At the r2SCAN+rVV10 level, TiTaNiAu (P4mm) shows a volume of the unit cell (Z = 1) of 61.06 Å³. At the r2SCAN level, TlAu3I4 (P-1) shows a unit cell volume (8 atoms) of 291.3 Å³ and a volume per atom of 36.41 Å³. According to LAK, Ba2SiO4 (I4/mmm) has a unit cell volume of 201.0 Å³ and a number of atoms in the cell of 14. At the r2SCAN level, layered LiTiO2 shows a unit cell volume (hexagonal axes) of 109.6 Å³, a number of atoms in the cell of 12 and a volume per atom of 9.130 Å³. According to r2SCAN+rVV10, In3GaTe4 (I-42m) has a unit cell volume of 495.8 Å³ and a number of atoms in the cell of 16. According to r2SCAN, SrZr6O2F22 (P63mc) has a volume of the unit cell of 734.1 Å³ and a number of atoms in the cell of 62. At the PBEsol level, SrAuZnSi2 (I-4m2) shows a unit-cell volume (10 atoms) of 187.7 Å³ and a volume per atom of 18.77 Å³. According to r2SCAN, zircon ErVO4 has a cell volume (24 atoms) of 310.6 Å³. At the PBE level, Al3InP4 (P-43m) shows a cell volume of 176.7 Å³, a number of formula units Z of 1 and a volume per atom of 22.09 Å³. According to PBEsol, Sr2HfSnO6 (I4/m) has a volume of the unit cell (20 atoms) of 266.2 Å³. At the r2SCAN level, Nd2Ir (Pnnm) shows a unit cell volume (6 atoms) of 171.1 Å³. At the r2SCAN level, Al2SiO4F2 (Pnma) shows a unit cell volume (Z = 4) of 343.4 Å³ and a volume per atom of 9.540 Å³. According to optB88-vdW, Li2O (P42/mnm) has a unit cell volume of 59.28 Å³, a number of atoms in the cell of 6 and a volume per atom of 9.880 Å³. According to r2SCAN, CaLaC (C2/m) has a unit cell volume (Z = 4) of 377.0 Å³ and a volume per atom of 31.42 Å³. According to r2SCAN, ThCN (C2/m) has a conventional cell volume of 204.5 Å³, a number of atoms in the cell of 12 and a volume per atom of 17.04 Å³. At the r2SCAN level, HgO (F-43m) shows a unit cell volume of 143.8 Å³ and a number of formula units Z of 4. According to PBEsol, Mg2Cd2HgTe5 (Cm) has a cell volume (20 atoms) of 679.0 Å³. At the r2SCAN level, kesterite Ag2ZnGeS4 (I-4) shows a unit-cell volume (Z = 2) of 344.0 Å³ and a volume per atom of 21.50 Å³. At the HSE06 level, HfNi4Ga (Cmmm) shows a unit-cell volume (12 atoms) of 155.1 Å³. According to r2SCAN, Li2MgPb (P63/mmc) has a unit-cell volume (Z = 2) of 178.8 Å³ and a volume per atom of 22.35 Å³. At the r2SCAN+D3(BJ) level, HfSnS4 (P2/m) shows a cell volume of 136.6 Å³ and a number of atoms in the cell of 6. At the r2SCAN+rVV10 level, bcc Fe (Im-3m) shows a unit cell volume of 23.22 Å³ and a number of atoms in the cell of 2. According to r2SCAN, Mg2TaN3 (C2/c) has a unit cell volume (24 atoms) of 247.4 Å³. According to r2SCAN, FeCo2Ni (R3m) has a unit cell volume (hexagonal axes) of 131.7 Å³, a number of atoms in the cell of 12 and a volume per atom of 10.98 Å³.